Calculated properties

| formula | space group | method | remark | result |
|---|---|---|---|---|
| B2 Be2 O5 | Pna21, no. 33 | r2SCAN | - | magnetic moment per formula unit 0.00 μB |
| Fe1 K1 Te2 | I-4m2, no. 119 | r2SCAN+rVV10 | - | magnetic moment 0.00 μB per formula unit |
| SrPtAs | P213 | PBEsol | - | magnetic moment per formula unit 0.00 μB |
| smithite (AgAsS2) | C2/c | r2SCAN+rVV10 | - | total magnetic moment per formula unit 0.00 μB |
| L12 Fe3Pd | Pm-3m, no. 221 | AM05 | - | M_tot per f.u. 8.55 μ_B |
| CrPdNi6 | P4/mmm | PBEsol | - | magnetic moment 0.00 μB per formula unit |
| K1 O6 P2 Y1 | P-31c, no. 163 | r2SCAN | - | M_tot 0.00 μB per formula unit |
| MnCd3O4 | Pmmm | MS-PBEl | - | magnetic moment 0.00 μB/formula unit |
| MnS2 | Pa-3 | LDA | other calculations of this phase find no net moment | magnetic moment 1.00 μB per formula unit |
| Bi2 O11 Y4 | C2, no. 5 | r2SCAN | - | total magnetic moment 0.00 μB/formula unit |
| NaSrHfNbO6 | F-43m | r2SCAN | - | magnetic moment per formula unit 0.00 μB |
| Cs3 F6 Mo1 | Fm-3m, no. 225 | r2SCAN+U | - | magnetic moment 3.0 μB/formula unit |
| Cs5 Gd1 Te4 | I-4, no. 82 | PBE | - | net magnetic moment 7.0 μB/formula unit |
| lutetium oxyfluoride (LuOF) | Pca21, no. 29 | r2SCAN | - | total spin moment per formula unit 0.00 μB |
| C12 Cd11 N24 V1 | C2/m, no. 12 | B3LYP | the magnetic order is undecided | M_tot 3.00 μB per formula unit |
| Li2FeO3 | Fddd | HSE06 | - | total magnetic moment 0.00 μB/formula unit |
| Cu2 Fe1 Ni9 | P4/mmm, no. 123 | r2SCAN | - | total magnetic moment 8.66 μB/formula unit |
| Au9 Eu4 Hg13 | P-6m2, no. 187 | PBE+U | another spin order may be lower | total spin moment 28.29 μB per formula unit |
| LiSc3Se4 | I4/mmm | r2SCAN+rVV10 | - | magnetic moment per formula unit 0.00 μB |
| Cu1 Mn1 Ni2 | C2/c, no. 15 | PBEsol | not the ground state | net magnetic moment 4.26 μB per formula unit |
| Fe1 O6 Ru1 Sr2 | Fm-3m, no. 225 | PBEsol+U | other calculations of this phase find no net moment | total magnetic moment 7.11 μB/formula unit |
| Ag1 Na1 O1 | I4/mmm, no. 139 | PBE | - | M_tot 0.00 μB per formula unit |
| B2 Co1 Ir5 Mg2 | P4/mbm, no. 127 | PBE | other calculations of this phase find no net moment | total spin moment 2.71 μB/formula unit |
| B1 Co1 Ni1 | Ima2, no. 46 | AM05 | - | total magnetic moment per formula unit 0.33 μB |
| scandium oxybromide (ScOBr) | Pmmn, no. 59 | r2SCAN+D4 | - | total spin moment per formula unit 0.00 μB |
| Fe13 Ga3 | Amm2, no. 38 | r2SCAN | - | total spin moment per formula unit 33.8 μB |
| C3 Ca3 P2 Sr2 | Pnma, no. 62 | r2SCAN | - | magnetic moment 0.00 μB/formula unit |
| Cl1 La1 N2 Th1 | P3m1, no. 156 | r2SCAN | - | net magnetic moment 0.00 μB per formula unit |
| B8 Fe1 Mn1 | P2/m, no. 10 | PBEsol | - | net magnetic moment 0.46 μB/formula unit |
| N7 Sc5 Ti4 | R-3m, no. 166 | r2SCAN | - | M_tot per f.u. 0.00 μ_B |
| barium iron tantalate (Ba2FeTaO6) | Fm-3m, no. 225 | optB88-vdW | not the ground state | magnetic moment per formula unit 5.00 μB |
| Rb3Cu2Cl7 | Ccce | r2SCAN+rVV10 | - | total magnetic moment 0.00 μB/formula unit |